{"compound": "Mg2RuGa", "space_group": "P63/mmc, no. 194", "method": "r²SCAN", "unit cell volume (Z = 2) [Å³]": 139.5, "volume per atom [Å³]": 17.44}
{"compound": "yuanjiangite (AuSn)", "method": "optB88-vdW", "unit cell volume [Å³]": 98.89, "number of atoms in the cell": 4}
{"compound": "HfV2Pd2", "space_group": "Cmcm, no. 63", "method": "GGA-PBEsol", "cell volume (20 atoms) [Å³]": 304.0}
{"compound": "WP4", "space_group": "C2/m", "method": "GGA-PBEsol", "unit-cell volume (10 atoms) [Å³]": 161.2}
{"compound": "Al2PAs", "space_group": "R3m", "method": "GFN1-xTB (tight binding)", "unit cell volume (hexagonal axes) [Å³]": 257.4, "number of formula units Z": 3}
{"compound": "Ac3AgCo2O9", "space_group": "Cc, no. 9", "method": "r2SCAN+U", "unit cell volume [Å³]": 765.6, "number of atoms in the cell": 60}
{"compound": "In5GaAs2Sb4", "space_group": "P3m1, no. 156", "method": "SG4", "unit-cell volume [Å³]": 377.2, "number of atoms in the cell": 12, "volume per atom [Å³]": 31.43}
{"compound": "Zr3SSe3Te2", "space_group": "P3m1, no. 156", "method": "BEEF-vdW", "cell volume V [Å³]": 260.1, "number of atoms in the cell": 9}
{"compound": "antifluorite Mg2C", "method": "optB86b-vdW", "unit cell volume (Z = 4) [Å³]": 160.4}
{"compound": "CsZn4SbAs2", "space_group": "P4/mmm", "method": "r²SCAN", "conventional cell volume (8 atoms) [Å³]": 197.7, "volume per atom [Å³]": 24.71}
{"compound": "Cd3Mg2SSe4", "space_group": "R3m, no. 160", "method": "r2SCAN+rVV10+SOC", "cell volume (hexagonal axes) [Å³]": 802.4, "number of formula units Z": 3}
{"compound": "TbCu4Hg", "space_group": "F-43m, no. 216", "method": "r²SCAN", "conventional cell volume (Z = 4) [Å³]": 365.3, "volume per atom [Å³]": 15.22}